{"compound": "BaCaSi", "space_group": "Pnma, orthorhombic", "system": "electrons in the conduction band", "method": "HSE06 + spin-orbit coupling", "thermopower at 900 K for a doping level of 1e+18 cm⁻³ [μV K⁻¹]": -299, "thermopower at 900 K for a doping level of 1e+19 cm⁻³ [μV K⁻¹]": -326, "thermopower at 900 K for a doping level of 1e+20 cm⁻³ [μV K⁻¹]": -170, "thermopower at 900 K for a doping level of 1e+21 cm⁻³ [μV K⁻¹]": -80}
{"compound": "MgO₅Se₂", "space_group": "Pbcn, orthorhombic", "system": "at a temperature of 600 K", "method": "r²SCAN", "median mean free path of heat carriers [nm]": 10, "median group velocity v_g of the heat carriers [km/s]": 2.3, "κ-weighted median phonon relaxation time [ps]": 4.3}
{"compound": "Hf6ZrTi", "space_group": "Amm2", "method": "r²SCAN", "unscreened intraband plasma energy [eV]": 3.86, "energy of the lowest plasmon mode [eV]": 17.09, "solar absorptance α_s (opaque) [%]": 41, "daylight transmission at 10 nm thickness [%]": 17, "hyperbolic window width [eV]": 0.00, "interband ε_2 averaged over 800–2500 nm": 34}
{"compound": "AsCdP", "space_group": "I2₁2₁2₁, orthorhombic", "system": "temperature: 300", "method": "Boltzmann equation in PET-MAD, on a structure that the potential relaxed and DFT didn't", "off-diagonal fraction κ_OD/κ_L at 300 K (phonon Boltzmann transport, MLFF) [%]": 1.99, "four-phonon scattering fraction for heat-carrying phonons at 300 K (BTE, MLIP) [%]": 6.7, "phonon MFP at 50% of cumulative κ_L at 300 K from the Boltzmann transport equation with an MLIP [nm]": 50.8, "aa component of the lattice thermal conductivity tensor at 300 K (phonon Boltzmann equation, ML interatomic potential) [W m-1 K-1]": 2.75, "κ_L along b at 300 K (BTE, MLIP) [W m-1 K-1]": 3.22, "c-axis phonon thermal conductivity κ_ph at T = 300 K (Boltzmann transport equation, MLFF) [W m-1 K-1]": 4.86}
{"compound": "Pd8Al2Si", "space_group": "C2/m", "method": "r²SCAN", "Al-site V_zz [×10²¹ V/m²]": 1.46, "asymmetry parameter of the electric field gradient at Al": 0.13, "size of the Al NMR quadrupolar coupling C_Q [MHz]": 5.16, "highest-frequency Al NQR line [MHz]": 1.54, "Si-site V_zz [×10²¹ V/m²]": -1.13, "asymmetry parameter of the electric field gradient at Si": 0.55}
{"compound": "Cu₂PdSi", "space_group": "I4̄m2, tetragonal", "method": "r²SCAN", "imaginary part of the interband dielectric function at 0.5 eV": 56, "imaginary part of the interband dielectric function at 0.75 eV": 26, "imaginary part of the interband dielectric function at 1 eV": 17, "imaginary part of the interband dielectric function at 1.25 eV": 11, "imaginary part of the interband dielectric function at 1.5 eV": 7.1, "imaginary part of the interband dielectric function at 2 eV": 9.9}
{"compound": "Cs₃Nb₂O₈Pu", "space_group": "P3̄m1, trigonal", "method": "r²SCAN+U", "maximum local spin magnetic moment μ_spin within a sphere [Bohr magnetons]": 4.42}
{"compound": "interface between Dy and AlGaN₂(0001̄)", "method": "r²SCAN with HSE06 band edges", "remark": "this method failed its lab check; 4f levels left out", "electron injection barrier [eV]": 0.97, "hole injection barrier [eV]": 3.21}
{"compound": "Ge₂Si", "space_group": "P3̄m1, trigonal", "system": "(0001) plane strained biaxially by -0.75%", "method": "r²SCANh", "calculated E_g^dir [eV]": 1.313}
{"compound": "Ba₂MnO₆Ti", "space_group": "R3̄m, rhombohedral", "method": "r²SCAN+U", "E_form [eV atom⁻¹]": -2.96}
{"compound": "Y2MnCrO6", "space_group": "P21/c", "method": "r²SCAN+U", "elastic tensor component C44 [GPa]": 103, "elastic tensor component C55 [GPa]": 114, "elastic tensor component C66 [GPa]": 87.6, "elastic tensor component C15 [GPa]": -0.3, "elastic tensor component C25 [GPa]": -2.1, "elastic tensor component C35 [GPa]": 3.1}
{"compound": "LaRhGeO", "space_group": "P4/nmm", "method": "r²SCAN", "average net Bader charge per La atom [e]": 2.00, "average net Bader charge per Rh atom [e]": -0.56, "average net Bader charge per Ge atom [e]": -0.09, "average net Bader charge per O atom [e]": -1.35}
{"compound": "Cu₂FeSc₈", "space_group": "C2/m, monoclinic", "system": "(110) slab, film thickness 4.5 Å", "method": "PBEsol+DMFT", "highest long-lived on-site d-electron moment in the paramagnetic (PM) phase [Bohr magnetons]": 0.037, "maximum equal-time d-shell moment [Bohr magnetons]": 1.626, "QP mass enhancement": 1.005}
{"compound": "C₁₂H₁₄N₄O₂", "space_group": "P2₁/c, monoclinic", "method": "HSE06+D3", "average electron effective mass [m₀]": 2.58}
{"compound": "BLa₂Pd₄Rh₂", "space_group": "P4/mmm, tetragonal", "method": "r²SCAN", "volume per atom [Å3/atom]": 16.9}
{"compound": "Li3FeV(PO4)2(OH)2", "space_group": "P1", "method": "r²SCAN+U", "average electron effective mass [m₀]": 33.00}
{"compound": "NiPRh", "space_group": "P4/nmm, tetragonal", "method": "r²SCAN", "ρ_a(300 K) [μΩ-cm]": 20, "c-axis resistivity at 300 K [μΩ-cm]": 19}
{"compound": "HgBeTe2", "space_group": "I-42d", "system": "holes", "method": "r²SCAN + spin-orbit coupling", "thermopower at 300 K for a doping level of 1e+18 cm⁻³ [μV K⁻¹]": 440, "thermopower at 300 K for a doping level of 1e+19 cm⁻³ [μV K⁻¹]": 251, "thermopower at 300 K for a doping level of 1e+20 cm⁻³ [μV K⁻¹]": 95, "thermopower at 300 K for a doping level of 1e+21 cm⁻³ [μV K⁻¹]": 30}
{"compound": "CuTiZr₂", "space_group": "P4/mmm, tetragonal", "system": "(100) plane strained biaxially by +1%", "method": "SevenNet-0 (machine-learned potential)", "volume per atom [Å3/atom]": 19.2}
{"compound": "C₁₄H₁₅NO", "space_group": "P1̄, triclinic", "method": "r²SCAN+rVV10", "average net Bader charge per C atom [e]": 0.11, "average net Bader charge per H atom [e]": 0.04, "average net Bader charge per O atom [e]": -1.14, "average net Bader charge per N atom [e]": -1.05}
{"compound": "C₁₇H₂₀O₃", "space_group": "P1̄, triclinic", "method": "r²SCAN+rVV10", "m*_h (5° off [011]) [m₀]": 29}
{"compound": "CaMg3Au4", "space_group": "P4/mmm", "method": "r²SCAN", "Ca-site V_zz [×10²¹ V/m²]": -0.33, "asymmetry parameter of the electric field gradient at Ca": 0.00, "size of the Ca NMR quadrupolar coupling C_Q [MHz]": 0.322, "highest-frequency Ca NQR line [MHz]": 0.069}
{"compound": "Ba₂HgSe₂", "space_group": "P4/nmm, tetragonal", "method": "r²SCAN+rVV10", "density [g/cm^3]": 6.22, "energy relative to competing phases [meV atom⁻¹]": 73, "cohesive energy of the solid [eV atom⁻¹]": 3.96}
{"compound": "Cd₂HgMgS₄", "space_group": "I4̄2m, tetragonal", "system": "(001) plane strained biaxially by -1%", "method": "PBEsol+D3(BJ)", "calculated E_g^dir [eV]": 1.060}